Crystal; Functional; Remark; Result
Ag2SeO4 (001) [Fddd]/Ba3MgNb2O9 (0001) [P-3m1] junction; r2SCAN+rVV10; -; "interfacial work of separation 0.621 J/m²; minimum interfacial distance 2.02 Å; interface dipole potential step ΔV 1.58 eV"
Li (110) [Im-3m]/AlN (10-10) [P6_3mc] junction; r2SCAN+rVV10; this method failed a lab check: work of separation; interfacial work of separation 1.57 J/m²
Fm-3m Au(100) on P213 FeSi(100); r2SCAN+rVV10; this method failed a lab check: work of separation; interfacial work of separation 2.72 J/m²
InSe (0001) [P-6m2]/PdSe (100) [P4_2/mbc] junction; r2SCAN+rVV10; -; "interfacial work of separation 0.32 J/m²; minimum interfacial distance 2.71 Å; interface dipole potential step ΔV -0.46 eV"
F-43m InP(111)B on R-3m Sb2Te2Se(0001); r2SCAN+rVV10; -; "interfacial work of separation 0.402 J/m²; minimum interfacial distance 3.22 Å; interface dipole potential step ΔV 0.393 eV"
La2O3 (01-11) [P-3m1]/LuPO4 (100) [I4_1/amd] junction, coincidence cell 2; r2SCAN+rVV10; -; "interfacial work of separation 1.33 J/m²; minimum interfacial distance 2.09 Å; interface dipole potential step ΔV -1.32 eV"
Ag2GeO3 (001) [P2_12_12_1]/CaF2 (110) [Fm-3m] junction; r2SCAN+rVV10; -; "interfacial work of separation 0.92 J/m²; minimum interfacial distance 2.22 Å; interface dipole potential step ΔV 1.91 eV"
P-3m1 Ta2C(01-11) on Pm-3m LaCd(110); r2SCAN+rVV10; -; "interfacial work of separation 2.65 J/m²; minimum interfacial distance 2.63 Å; contact potential difference 1.32 eV"
Mg (0001) [P6_3/mmc]/AlN (0001)A [P6_3mc] junction; r2SCAN+rVV10; this method failed a lab check: work of separation; interfacial work of separation 2.38 J/m²
BaS3 (101) [P-42_1m]/Zn3Mo2O9 (001) [P2_1/m] junction; r2SCAN+rVV10; -; "interfacial work of separation 0.772 J/m²; minimum interfacial distance 2.31 Å; interface dipole potential step ΔV -0.912 eV"
In2Ge2O7 (010) [C2/m]/Y2Si2O7 (010) [C2/m] junction, coincidence cell 2; r2SCAN+rVV10; -; "interfacial work of separation 2.95 J/m²; minimum interfacial distance 2.15 Å; interface dipole potential step ΔV 1.53 eV"
Au(111) on In2O3(11−20) (corundum structure); r2SCAN+rVV10; this method failed a lab check: a work of adhesion's change between two substrates; "interfacial work of separation 1.12 J/m²; work of adhesion (capped at twice the metal surface energy) 1.12 J/m²; contact angle θ 95 degrees"